| formula | symmetry | theory | remark | total magnetic moment per formula unit [Bohr magnetons] |
|---|---|---|---|---|
| Mn2FePt2CoAl2 | P-4m2 | r²SCAN | doubtful: the run may have ended in a false, metastable or unconverged electronic or spin state; another spin order may be lower | 11.39 |
| HoGaBr6 | P21/c | r²SCAN+rVV10 | 4f moments left out | 0.00 |
| Sc3CoSi3 | C2/m | r²SCAN | - | 0.00 |
| HgCdSe2 | P3221 | r²SCAN+rVV10 | - | 0.00 |
| IrSBr5 | Cc | r²SCAN+rVV10 | - | 0.00 |
| GaBN2 | I-42d | HSE06 | - | 0.00 |
| Ca4Ir2Co2AlGa | C2 | HSE06 | another spin order may be lower | 3.25 |
| As2S3 | C2/c | r²SCAN+rVV10 | - | 0.00 |
| KYbSiS4 | P21 | HSEsol | in its own antiferromagnetic order | 0.00 |
| BiMnHfO5 | Pbam | r²SCAN+U | - | 0.00 |
| rock-salt UAs | - | MVS | another spin order may be lower | 2.71 |
| cubic perovskite TlMnCl3 | - | r²SCAN | in its own antiferromagnetic order | 0.00 |